First-principles data

Formula, Symmetry, Case, Functional, Remark, Result
BaYAgSe2S, Cmcm, "(001) surface, ending in half a plane of BaAgS over Se, from the bulk band edges", hybrid DFT (HSE06), -, surface EA 2.62 eV
Ti11N20, "P4/mmm, #123", -, DFT (r2SCAN), -, "maximum phonon frequency ω_max at the Gamma point (no NAC) 2175 cm⁻¹; lowest optic-mode frequency ω_opt,min 118 cm⁻¹; r.m.s. frequency √⟨ω²⟩ of the vibrational modes 584 cm⁻¹"
"zinc magnesium aluminum gallium oxide glass (Mg/(Zn+Mg+Al+Ga) = 0.26, Al/(Zn+Mg+Al+Ga) = 0.18, Ga/(Zn+Mg+Al+Ga) = 0.07)", -, -, r2SCAN+rVV10, a learned potential made the glass, density 4.43 g/cm^3
LaFe3Ga2, "P6/mmm, #191", -, DFT (r2SCAN), -, EFG V_zz (Ga) -8.58 ×10²¹ V/m²; Ga-site field-gradient asymmetry parameter 0.64; magnitude of e²qQ/h at the Ga site 35.5 MHz; highest zero-field quadrupole resonance frequency of the Ga nuclei 18.9 MHz
ScSiSe3, "P-31m, #162", at the lattice parameters of ScSiTe3, PET-OMAD-S+D3(BJ) (machine-learned potential), -, Voigt–Reuss–Hill shear modulus 12.67 GPa; VRH Young's modulus 25.46 GPa; elastic constant C11 67.61 GPa; elastic constant C12 2.96 GPa; elastic constant C13 -11.89 GPa; elastic constant C33 14.67 GPa
Cu2TaS4, "P-42m, #111", -, r2SCAN+rVV10, -, magnetic moment at the Cu site 0.17 μ_B; magnetic moment at the S site 0.10 μ_B
Cu3MgFe2O8, R-3m, -, r2SCAN+U, -, ΔH_f -1.41 eV per atom
orthorhombic CDA, -, at a temperature of 300 K, DFT (r2SCAN), -, lattice contribution to the thermal conductivity 1.4 W/m-K; monoisotopic lattice thermal conductivity 1.4 W/m-K; κ_L at 100 nm grain size 1.3 W/m-K; lattice thermal diffusivity α_L 0.91 mm²/s; heat capacity at constant volume (C_v) 1.58 MJ/(m³ K); C_v-weighted anharmonic phonon linewidth as % of frequency 7.1
LaO2, "P-1, #2", at a temperature of 300 K, DFT (r2SCAN), -, frequency at which the normalised accumulated lattice thermal conductivity reaches 50% 53 cm⁻¹; frequency at which the normalised accumulated lattice thermal conductivity reaches 90% 141 cm⁻¹
Ag2CoMnCl6, "R3, #146", -, r2SCAN+U shifted to the HSE06 gap, -, direct absorption onset at α = 1 μm⁻¹ 3.80 eV; computed E_onset − E_g 0.12 eV; direct absorption onset at α = 10 μm⁻¹ 4.52 eV; direct optical absorption coefficient α at λ = 589 nm 0.00 per μm; ideal solar cell efficiency for a 0.5 μm thick absorber with direct absorption only 0.3 %
Ba4AsPCl2, "P2/m, #10", -, r2SCAN+rVV10 shifted to the HSE06 gap, -, static refractive index n(0) 2.35; ε_∞ 5.52; index of refraction at 589 nm 2.69; birefringence Δn at long wavelengths 0.015; double refraction for 589 nm light 0.017; direct absorption onset at α = 1 μm⁻¹ 1.76 eV
K2BaSb2O7, "I4/mmm, #139", -, r2SCAN shifted to the HSE06 gap, -, static refractive index n(0) 1.95; ε_∞ 3.80; index of refraction at 589 nm 2.18; birefringence Δn at long wavelengths 0.034; double refraction for 589 nm light 0.085; direct absorption onset at α = 1 μm⁻¹ 2.09 eV
Y2Ru3Ga5, "Ibam, #72", -, DFT (r2SCAN), -, Y 4d partial density of states at the Fermi level per eV per Y atom 0.62; Ru 4d partial density of states at the Fermi level per eV per Ru atom 0.81; Ga 4s partial density of states at the Fermi level per eV per Ga atom 0.035; Ga 4p partial density of states at the Fermi level per eV per Ga atom 0.33
Hf2CrNi, "P4/mmm, #123", -, DFT (r2SCAN), -, imaginary part of the dielectric constant due to interband transitions at 3 eV 15; imaginary part of the dielectric constant due to interband transitions at 5 eV 12
ordered Sn0.75Ge0.25, "I-42d, #122", temperature: 300, Boltzmann equation in r2SCAN, "without scattering by electrons; metallic, and in good metals electrons carry most of the heat; the lattice part leaves out scattering by electrons, so may be too high", "isotropic average of the lattice thermal conductivity tensor at 300 K (Boltzmann transport, r2SCAN meta-GGA) 17.39 W/m-K; κ_lat along the lowest-conductivity axis (T = 300 K, BTE, r²SCAN) 16.98 W/m-K; κ_L,max/κ_L,min at 300 K (r2SCAN, BTE) 1.04"
Zr2TiPd4Sb4, "I-42m, #121", at a temperature of 300 K, DFT (r2SCAN), -, median mean free path of heat-carrying phonons 100 nm; median phonon group velocity (heat-carrying modes) 2.3 km s⁻¹; median heat-carrier lifetime 36 ps
ZTO glass (Sn:Zn = 57:43), -, -, r2SCAN+rVV10, a learned potential made the glass; this method failed its lab check; its conductivities tend to be low, 600 K thermal conductivity by the Allen-Feldman (AF) method 0.943 W/m-K
Ce3AlVS7, "P63, #173", at a temperature of 300 K, DFT (r2SCAN), -, frequency at which the normalised accumulated lattice thermal conductivity reaches 50% 38 cm⁻¹; frequency at which the normalised accumulated lattice thermal conductivity reaches 90% 123 cm⁻¹
V4ReRu, P4/mmm, -, DFT (r2SCAN), -, EFG V_zz (Re) -0.46 ×10²¹ V/m²; Re-site field-gradient asymmetry parameter 0.00; magnitude of e²qQ/h at the Re site 21.4 MHz; highest zero-field quadrupole resonance frequency of the Re nuclei 6.42 MHz; EFG V_zz (Ru) -3.55 ×10²¹ V/m²; Ru-site field-gradient asymmetry parameter 0.00
CuIn5S8, "C2, #5", -, DFT (r2SCAN), -, "single-axis rms displacement u_rms (Cu, 298 K) 0.146 Å; single-axis rms displacement u_rms (In, 298 K) 0.118 Å; single-axis rms displacement u_rms (S, 298 K) 0.118 Å"
MgTiCuZn, "F-43m, #216", -, DFT (r2SCAN), -, ΔH_f -0.11 eV per atom
Ce2HTe2F, "P-6m2, #187", -, DFT (r2SCAN), -, distance to the convex hull 14 meV atom⁻¹; energy of cohesion 4.77 eV per atom; density 6.68 g/cm^3; SOC-corrected formation energy -2.126 eV per atom
TiV2Se4, "C2/m, #12", at a temperature of 600 K, DFT (r2SCAN), -, cutoff frequency for 50% of the phonon heat transport in 100 nm grains 69 cm⁻¹; cutoff frequency for 90% of the phonon heat transport in 100 nm grains 146 cm⁻¹
RbSmO2, "R-3m, #166", vanadium dopant on a Sm site, DD-RSH-CAM, further charges may be stable; 4f levels left out, E_c − ε(+2/+1) 4.39 eV; ε(+1/0) − E_v 3.07 eV; E_c − ε(+1/0) 3.45 eV; ε(0/-1) − E_v 4.87 eV; E_c − ε(0/-1) 1.65 eV
ordered La3AsSe0.5S1.5, "C2/m, #12", -, r2SCAN+rVV10, -, E_F-referenced center of mass of the occupied As 4p partial DOS -2.62 eV; number of 4p electrons per selenium atom in filled states 4.5; E_F-referenced center of mass of the occupied Se 4p partial DOS -4.28 eV; number of 3p electrons per sulfur atom in filled states 4.5; E_F-referenced center of mass of the occupied S 3p partial DOS -4.60 eV
Zr4In3, "P6/mmm, #191", -, DFT (r2SCAN), -, unscreened Drude ħω_p 3.80 eV; lowest bare plasma energy over all polarisations 3.02 eV; first (lowest) plasmon energy 14.59 eV; quasi-static Q_LSPR (−ε_1/ε_2) at 633 nm 0.03; absorptance averaged over the solar spectrum in the opaque limit 43 %; daylight transmittance of a 10 nm film 24 %
Hf2Ni3P3, "Pnma, #62", -, DFT (r2SCAN), -, Hf 5d partial density of states at the Fermi level per eV per Hf atom 0.44; Ni 3d partial density of states at the Fermi level per eV per Ni atom 0.56; P 3p partial density of states at the Fermi level per eV per P atom 0.23
FeCoAlSi, "Pmmm, #47", -, DFT (r2SCAN), -, EFG V_zz (Fe) -1.29 ×10²¹ V/m²; Fe-site field-gradient asymmetry parameter 0.82; EFG V_zz (Co) -1.68 ×10²¹ V/m²; Co-site field-gradient asymmetry parameter 0.07; magnitude of e²qQ/h at the Co site 17.1 MHz; highest zero-field quadrupole resonance frequency of the Co nuclei 3.66 MHz
"Te-Si-Ge glass (37 at.% Si and 23 at.% Ge, balance Te)", -, -, r2SCAN+rVV10, a learned potential made the glass, density 4.44 g/cm^3
NaCaLa2Rh4O12, "Pm, #6", -, DFT (r2SCAN), -, ΔH_f -1.95 eV per atom
Y3ScRh8, R3m, -, DFT (r2SCAN), -, intensity reflection coefficient at 450 nm 68 %; intensity reflection coefficient at 550 nm 62 %; intensity reflection coefficient at 633 nm 70 %; intensity reflection coefficient at 650 nm 70 %
PuZnPN, R-3m, -, DFT (r2SCAN), -, ΔH_f -1.02 eV per atom